First-principles data

Calculations on Mg4ZnCd3Te8 (space group C2) with SCAN+rVV10 yield a calculated band gap of 1.95 eV.

Calculations on orthorhombic NaTa3O8 (space group Ibam, No. 72) with G0W0 with spin-orbit coupling yield a calculated band gap of 4.51 eV.

Calculations on monoclinic AlPO4 (space group P2/c, No. 13) with PBEsol yield a calculated band gap of 5.08 eV. Measurements on AlPO4 (phase not stated) find an optical gap of 8.1 eV.

With HISS, we obtain for orthorhombic Ti4SiCN2 (space group Pmm2, No. 25) (using the Mo4SiCN2 cell parameters) a calculated band gap of 0.00 eV.